* SiH (P-3m1): rev-vdW-DF2 unit cell volume 64.61 Å³, number of atoms in the cell 4
* B2 ZnLa: GGA-PBEsol unit cell volume 50.19 Å³, number of formula units Z 1, volume per atom 25.10 Å³
* GaAlCu2Cl8 (C2, no. 5): optB88-vdW (remark: doubtful: it relaxed to a cell whose proportions differ from the given one's by over 8%) unit cell volume 569.8 Å³, number of formula units Z 2
* PdBaP (P63/mmc, no. 194): r²SCAN unit cell volume 146.5 Å³, number of formula units Z 2
* Cu4OS (P-43m): PBE+U unit cell volume 102.2 Å³, number of atoms in the cell 6, volume per atom 17.03 Å³
* Sb8Te9 (R-3m, no. 166): PBE+D3(BJ) unit cell volume (hexagonal axes) 1596 Å³, number of formula units Z 3
* HgMg2Ge (Fm-3m, no. 225): GGA-PBEsol unit cell volume 315.7 Å³, number of atoms in the cell 16
* HfAu6Al (C2/m): r²SCAN unit cell volume 277.9 Å³, number of formula units Z 2, volume per atom 17.37 Å³
* ordered Cd0.4Hg0.6S0.4Te0.6 (Cm, no. 8): r²SCAN unit cell volume 624.5 Å³, number of atoms in the cell 20, volume per atom 31.23 Å³
* SnNbSc (P4/nmm, no. 129): GGA-PBEsol unit cell volume (Z = 2) 125.9 Å³, volume per atom 20.98 Å³
* ordered Ga0.5Al0.5Sb (P3m1, no. 156): PET-OMat-S (machine-learned potential) unit cell volume (12 atoms) 361.7 Å³
* MoTaW12 (P-1, no. 2): PET-OMat-S (machine-learned potential) unit cell volume (Z = 1) 227.7 Å³
* Sb4Se3Te3 (Cm, no. 8): CHGNet 0.3.0+D3(BJ) (machine-learned potential) (remark: doubtful: it relaxed to a cell whose proportions differ from the given one's by over 8%) unit cell volume 575.3 Å³, number of formula units Z 2
* NiFe2Si (P4/mmm, no. 123): MS1 unit cell volume (4 atoms) 43.87 Å³, volume per atom 10.97 Å³
* tin(II) bromide (Pbcn, no. 60): r2SCAN+rVV10 unit cell volume 432.5 Å³, number of atoms in the cell 12, volume per atom 36.04 Å³
* ferruccite (NaBF4) (Cmcm): r2SCAN+D4 unit cell volume (24 atoms) 275.3 Å³